DFT results

Formula  Space group  Theory  Remark  Result
Hf2Mn4Zn3C3  Cmcm, orthorhombic  r2SCAN  -  unit cell volume 600.5 Å³; number of atoms in the cell 48
beta-ZrSi  Cmcm, orthorhombic  r2SCAN-L  -  unit cell volume (8 atoms) 140.7 Å³; volume per atom 17.59 Å³
RbNaZn2Sb2  P-3m1, trigonal  PET-OMat-S (machine-learned potential)  -  unit cell volume (6 atoms) 183.9 Å³
HF  Cmc2_1, orthorhombic  PET-MAD-S 1.6+D3(BJ) (machine-learned potential)  doubtful: it relaxed to a cell whose proportions differ from the given one's by over 8%  unit cell volume (8 atoms) 67.83 Å³
InGaAlVAs4  Pm, monoclinic  HSE06  -  unit cell volume (8 atoms) 196.1 Å³
Ca2LaTaO6  R-3, rhombohedral  HSE06  -  unit cell volume (hexagonal axes) 433.4 Å³; number of formula units Z 3
Li2CoAlO4  C2/m  r2SCAN+rVV10  -  unit cell volume (Z = 2) 126.4 Å³
MnPtAl  P6_3/mmc, hexagonal  r2SCAN  -  unit cell volume 89.34 Å³; number of atoms in the cell 6